Formula, Space group, Method, Result
CaY2S4, Pnma, r2SCAN, root-mean-square displacement of sulfur atoms along a at 298 K 0.089 Å; root-mean-square displacement of sulfur atoms along b at 298 K 0.088 Å; S c-axis RMS displacement at 298 K 0.093 Å
Cu2HgO4, I41/amd, r2SCAN, Cu c-axis RMS displacement at 298 K 0.120 Å; rms displacement of Cu perpendicular to c at 298 K 0.095 Å; Hg c-axis RMS displacement at 298 K 0.103 Å; rms displacement of Hg perpendicular to c at 298 K 0.165 Å; O c-axis RMS displacement at 298 K 0.129 Å; rms displacement of O perpendicular to c at 298 K 0.104 Å
anti-PbCl2-type Rb2Te, -, r²SCAN+rVV10, root-mean-square displacement of rubidium atoms along a at 298 K 0.209 Å; root-mean-square displacement of rubidium atoms along b at 298 K 0.195 Å; Rb c-axis RMS displacement at 298 K 0.186 Å; root-mean-square displacement of tellurium atoms along a at 298 K 0.193 Å; root-mean-square displacement of tellurium atoms along b at 298 K 0.172 Å; Te c-axis RMS displacement at 298 K 0.167 Å
MnPd3O8, R-3m, r2SCAN, Mn c-axis RMS displacement at 298 K 0.057 Å; rms displacement of Mn perpendicular to c at 298 K 0.068 Å; Pd c-axis RMS displacement at 298 K 0.063 Å; rms displacement of Pd perpendicular to c at 298 K 0.059 Å; O c-axis RMS displacement at 298 K 0.075 Å; rms displacement of O perpendicular to c at 298 K 0.075 Å
rhombohedral LiMoO2, R-3m, r²SCAN+U, Li c-axis RMS displacement at 298 K 0.112 Å; rms displacement of Li perpendicular to c at 298 K 0.163 Å; Mo c-axis RMS displacement at 298 K 0.067 Å; rms displacement of Mo perpendicular to c at 298 K 0.071 Å; O c-axis RMS displacement at 298 K 0.080 Å; rms displacement of O perpendicular to c at 298 K 0.085 Å
monoclinic LuWO4, P2/c, r²SCAN+U, root-mean-square displacement of lutetium atoms along a at 298 K 0.063 Å; root-mean-square displacement of lutetium atoms along b at 298 K 0.063 Å; Lu c-axis RMS displacement at 298 K 0.061 Å; root-mean-square displacement of tungsten atoms along a at 298 K 0.053 Å; root-mean-square displacement of tungsten atoms along b at 298 K 0.056 Å; W c-axis RMS displacement at 298 K 0.056 Å
orthorhombic Cu2MgO3, Pmmn, r2SCAN, root-mean-square displacement of copper atoms along a at 298 K 0.062 Å; root-mean-square displacement of copper atoms along b at 298 K 0.073 Å; Cu c-axis RMS displacement at 298 K 0.089 Å; root-mean-square displacement of magnesium atoms along a at 298 K 0.064 Å; root-mean-square displacement of magnesium atoms along b at 298 K 0.081 Å; Mg c-axis RMS displacement at 298 K 0.077 Å
tetragonal NiRhP, P4/nmm, r2SCAN, Ni c-axis RMS displacement at 298 K 0.073 Å; rms displacement of Ni perpendicular to c at 298 K 0.063 Å; Rh c-axis RMS displacement at 298 K 0.058 Å; rms displacement of Rh perpendicular to c at 298 K 0.078 Å; P c-axis RMS displacement at 298 K 0.056 Å; rms displacement of P perpendicular to c at 298 K 0.070 Å
Na6Be8O11, P-1, r2SCAN, root-mean-square displacement of oxygen atoms along a at 298 K 0.106 Å; root-mean-square displacement of oxygen atoms along b at 298 K 0.084 Å; O c-axis RMS displacement at 298 K 0.110 Å
triclinic YAsS4, P-1, r²SCAN+rVV10, root-mean-square displacement of yttrium atoms along a at 298 K 0.101 Å; root-mean-square displacement of yttrium atoms along b at 298 K 0.114 Å; Y c-axis RMS displacement at 298 K 0.143 Å; root-mean-square displacement of arsenic atoms along a at 298 K 0.102 Å; root-mean-square displacement of arsenic atoms along b at 298 K 0.108 Å; As c-axis RMS displacement at 298 K 0.133 Å
monoclinic KGdGeS4, P2_1, r²SCAN+rVV10, root-mean-square displacement of potassium atoms along a at 298 K 0.175 Å; root-mean-square displacement of potassium atoms along b at 298 K 0.182 Å; K c-axis RMS displacement at 298 K 0.126 Å; root-mean-square displacement of gadolinium atoms along a at 298 K 0.094 Å; root-mean-square displacement of gadolinium atoms along b at 298 K 0.105 Å; Gd c-axis RMS displacement at 298 K 0.109 Å
orthorhombic CuAl, Pmma, r2SCAN, root-mean-square displacement of copper atoms along a at 298 K 0.085 Å; root-mean-square displacement of copper atoms along b at 298 K 0.088 Å; Cu c-axis RMS displacement at 298 K 0.086 Å; root-mean-square displacement of aluminum atoms along a at 298 K 0.083 Å; root-mean-square displacement of aluminum atoms along b at 298 K 0.073 Å; Al c-axis RMS displacement at 298 K 0.084 Å
tetragonal Zn3Ga2Cr12S24, I-4m2, r2SCAN, Zn c-axis RMS displacement at 298 K 0.089 Å; rms displacement of Zn perpendicular to c at 298 K 0.088 Å; Ga c-axis RMS displacement at 298 K 0.079 Å; rms displacement of Ga perpendicular to c at 298 K 0.079 Å; Cr c-axis RMS displacement at 298 K 0.075 Å; rms displacement of Cr perpendicular to c at 298 K 0.074 Å
BiGa3(BO3)4, R32, r2SCAN, Bi c-axis RMS displacement at 298 K 0.079 Å; rms displacement of Bi perpendicular to c at 298 K 0.073 Å; Ga c-axis RMS displacement at 298 K 0.065 Å; rms displacement of Ga perpendicular to c at 298 K 0.062 Å; B c-axis RMS displacement at 298 K 0.076 Å; rms displacement of B perpendicular to c at 298 K 0.063 Å
wurtz-kesterite Ag2ZnSiS4, -, r2SCAN, root-mean-square displacement of silicon atoms along a at 298 K 0.095 Å; root-mean-square displacement of silicon atoms along b at 298 K 0.097 Å; Si c-axis RMS displacement at 298 K 0.097 Å; root-mean-square displacement of sulfur atoms along a at 298 K 0.110 Å; root-mean-square displacement of sulfur atoms along b at 298 K 0.121 Å; S c-axis RMS displacement at 298 K 0.112 Å
orthorhombic MgFeScO4, Imma, r²SCAN+U, root-mean-square displacement of magnesium atoms along a at 298 K 0.069 Å; root-mean-square displacement of magnesium atoms along b at 298 K 0.075 Å; Mg c-axis RMS displacement at 298 K 0.070 Å; root-mean-square displacement of iron atoms along a at 298 K 0.060 Å; root-mean-square displacement of iron atoms along b at 298 K 0.063 Å; Fe c-axis RMS displacement at 298 K 0.062 Å
rhombohedral Sr2NI, R-3m, r²SCAN+rVV10, Sr c-axis RMS displacement at 298 K 0.091 Å; rms displacement of Sr perpendicular to c at 298 K 0.094 Å; N c-axis RMS displacement at 298 K 0.105 Å; rms displacement of N perpendicular to c at 298 K 0.099 Å; I c-axis RMS displacement at 298 K 0.102 Å; rms displacement of I perpendicular to c at 298 K 0.104 Å
orthorhombic K3Fe2Se4, Pnma, r²SCAN+rVV10, root-mean-square displacement of selenium atoms along a at 298 K 0.127 Å; root-mean-square displacement of selenium atoms along b at 298 K 0.125 Å; Se c-axis RMS displacement at 298 K 0.128 Å
monoclinic ordered NiGe0.5Si0.5, P2_1/m, r2SCAN, root-mean-square displacement of nickel atoms along a at 298 K 0.067 Å; root-mean-square displacement of nickel atoms along b at 298 K 0.078 Å; Ni c-axis RMS displacement at 298 K 0.068 Å; root-mean-square displacement of germanium atoms along a at 298 K 0.072 Å; root-mean-square displacement of germanium atoms along b at 298 K 0.070 Å; Ge c-axis RMS displacement at 298 K 0.073 Å
Ba2FeS3, Pnma, r²SCAN+rVV10, root-mean-square displacement of barium atoms along a at 298 K 0.097 Å; root-mean-square displacement of barium atoms along b at 298 K 0.096 Å; Ba c-axis RMS displacement at 298 K 0.100 Å; root-mean-square displacement of iron atoms along a at 298 K 0.094 Å; root-mean-square displacement of iron atoms along b at 298 K 0.106 Å; Fe c-axis RMS displacement at 298 K 0.097 Å
Ca2Ga2Se2S3, P-3m1, r²SCAN+rVV10, Ca c-axis RMS displacement at 298 K 0.104 Å; rms displacement of Ca perpendicular to c at 298 K 0.096 Å; Ga c-axis RMS displacement at 298 K 0.104 Å; rms displacement of Ga perpendicular to c at 298 K 0.103 Å; Se c-axis RMS displacement at 298 K 0.106 Å; rms displacement of Se perpendicular to c at 298 K 0.097 Å
orthorhombic Sr2CaP4, Fdd2, r²SCAN+rVV10, root-mean-square displacement of phosphorus atoms along a at 298 K 0.095 Å; root-mean-square displacement of phosphorus atoms along b at 298 K 0.098 Å; P c-axis RMS displacement at 298 K 0.092 Å
BiScO4, P2/c, r2SCAN, root-mean-square displacement of bismuth atoms along a at 298 K 0.061 Å; root-mean-square displacement of bismuth atoms along b at 298 K 0.060 Å; Bi c-axis RMS displacement at 298 K 0.057 Å; root-mean-square displacement of scandium atoms along a at 298 K 0.067 Å; root-mean-square displacement of scandium atoms along b at 298 K 0.071 Å; Sc c-axis RMS displacement at 298 K 0.066 Å
triclinic Mg4FeO5, P-1, r²SCAN+U, root-mean-square displacement of oxygen atoms along a at 298 K 0.065 Å; root-mean-square displacement of oxygen atoms along b at 298 K 0.064 Å; O c-axis RMS displacement at 298 K 0.066 Å